Calculated properties

r2SCAN meta-GGA run on MgNi15Sn4 [P4/mmm] finished: energy of formation = -0.11 eV per atom
TASK run on CdAu2SiTe4 [I-42m, #121] finished: hole mass (harmonic mean over directions) = 0.082 m_e
r2SCAN+U run on Rb2Ni3InF12 [R-3m] finished: plasma frequency = 0.33 eV, rms Fermi velocity = 2.14 ×10⁵ m/s, resistivity times mean free path = 978 ×10⁻¹⁶ Ω m², lowest plasma frequency = 0.04 eV, highest plasma frequency = 0.40 eV, resistivity times mean free path along best axis = 657 ×10⁻¹⁶ Ω m²
r2SCAN meta-GGA run on ThGeSe [I4/mmm], (103) surface, ending in half a plane of Ge over Se finished: tensile surface stress averaged over directions = 1.6 N/m
r2SCAN+rVV10 shifted to the HSE06 gap run on C6H6CrN4S2 [P2_12_12_1, #19] finished: onset of direct absorption at 1 per μm = 3.52 eV, theoretical onset above band gap = 0.46 eV, onset of direct absorption at 10 per μm = 3.57 eV, direct absorption at 589 nm = 0.00 per μm, efficiency of an ideal solar cell 0.5 μm thick by direct absorption = 1.3 %
r2SCAN+rVV10 run on glassy silicon aluminum strontium oxynitride (Al/(Si+Al+Sr) = 0.28, Sr/(Si+Al+Sr) = 0.05, N/(N+O) = 0.56) (remark: a learned potential made the glass) finished: density = 3.033 g/cm³, Young's modulus = 167.356 GPa, mean coordination of the cations = 4.225, mean bond length = 1.839 Å, formation energy = -1.930 eV/atom
r2SCAN meta-GGA run on Co2La3Si4 [C2/m, #12] finished: shear modulus = 56.0 GPa, Young's modulus = 137 GPa, Poisson ratio = 0.22, density = 5.92 g/cm³, hydrostatic bulk modulus = 82.0 GPa, universal anisotropy index = 0.35
r2SCAN meta-GGA run on BeCaB2O5 [P2_1/c, #14] finished: hole mass (along b) = 4.5 m_e, hole mass (along a) = 5.9 m_e, hole mass (normal to the ab plane) = 47 m_e
HSE06 + SOC run on InBi3S6 [R3m, #160] finished: undoped Seebeck coefficient (600 K) = -364 μV/K, undoped Seebeck coefficient (900 K) = -293 μV/K
TPSSh run on Ca3N2 [P-3m1, #164], +1.2% equibiaxial strain in (10-10) finished: theoretical band gap = 2.23 eV [experiment: unstrained Ca3N2 (α, anti-bixbyite, Ia-3): band gap 1.55 eV]
the RPA on the bulk modulus (on r2SCAN's orbitals) run on ordered Ta0.25Nb0.75C [R-3m, #166] finished: bulk modulus by the RPA = 319 GPa
r2SCAN+rVV10 with HSE06 band edges run on P63/mmc Re(0001) on Pca21 ZrO2(110) (remark: this method failed a lab check: a barrier's change between two metals on one substrate) finished: electron barrier = 1.79 eV, hole barrier = 3.71 eV
HSE06 hybrid DFT run on ordered NaBr0.25Cl0.75 [Pm-3m, #221] finished: theoretical least direct gap = 6.19 eV, theoretical band gap with spin-orbit coupling = 6.10 eV
HSE06 hybrid DFT run on vacancy-ordered double perovskite TiCs2Cl6 finished: electronic permittivity = 3.06, refractive index = 1.75, birefringence = 0.000, reflectance below the gap = 0.074, electronic polarisability = 25.4 Å³ per formula unit
HSE06 + SOC run on Mo2AlTlO8 [P-3m1, #164], electrons as charge carriers finished: Seebeck coefficient at 600 K (doping 1e+18 per cm³) = -822 μV/K, Seebeck coefficient at 600 K (doping 1e+19 per cm³) = -623 μV/K, Seebeck coefficient at 600 K (doping 1e+20 per cm³) = -425 μV/K, Seebeck coefficient at 600 K (doping 1e+21 per cm³) = -227 μV/K
GGA-PBEsol run on Y2S2Te [P-3m1, #164] (remark: without LO-TO splitting) finished: top optical phonon = 290 cm⁻¹
r2SCAN + SOC run on EuCs2Cl4 [I4/mmm, #139] finished: orbital moments (spins along a, Eu) = -0.010 μB
TPSS run on TaRuPb2O6 [P4/mmm, #123], pressurized to 10 GPa finished: density of states within about 0.2 eV of the Fermi level = 0.246 states/eV per atom, spin polarisation near the Fermi level = -63.89 %, largest spin moment on one atom = 0.753 μB
r2SCAN meta-GGA run on AuAgTiZr [P4mm, #99] finished: elastic constant (C11) = 163 GPa, elastic constant (C12) = 107 GPa, elastic constant (C13) = 101 GPa, elastic constant (C33) = 188 GPa, elastic constant (C44) = 74.5 GPa, elastic constant (C66) = 83.2 GPa
r2SCAN meta-GGA run on YMgSi [P-62m] finished: volume = 21.6 Å³ per atom
r2SCAN meta-GGA run on pyrochlore Ru2Bi2O7 finished: field gradient Vzz (Bi) = -13.2 ×10²¹ V/m², field gradient's asymmetry (Bi) = 0.54, quadrupole coupling size (Bi) = 134 MHz, highest NQR line (Bi) = 21.9 MHz, field gradient Vzz (Ru) = -8.11 ×10²¹ V/m², field gradient's asymmetry (Ru) = 0.15
r2SCAN+U run on MgMn2Si4O12 [C2] finished: elastic constant (C46) = -11.3 GPa
r2SCAN meta-GGA run on SnLiF5 [C2/c, #15] finished: theoretical least direct gap with spin-orbit coupling = 5.79 eV
GGA-PBEsol run on LaNiGa [P4/nmm] (remark: without LO-TO splitting) finished: top optical phonon = 227 cm⁻¹